At the r2SCAN+rVV10 with HSE06 band edges level, the point defect Si_Ga in tetragonal Al1 Cu2 Ga1 Te4 in No. 82 shows a ZPL energy for hole capture by the 0 charge state of 1.12 eV, a Franck–Condon shift for hole capture at charge 0 of 0.18 eV, a mean phonon energy ħω for hole capture at q = 0 of 20 meV, a lower bound to the Huang-Rhys S factor for hole capture at a centre in charge state 0 of 9.3, a classical activation barrier to radiationless hole capture at a centre of charge 0 of 1.18 eV and an emission peak energy for radiative hole capture in charge state 0 of 0.93 eV.
According to r2SCAN+rVV10 with HSE06 band edges, the point defect Cd_Cs in orthorhombic Cd1 Cs1 Er1 Te3 in No. 63 has a ZPL position for electron capture by a center of charge 0 of 1.26 eV and a mean phonon energy Eph for capture of an electron by the 0 charge state of 9 meV.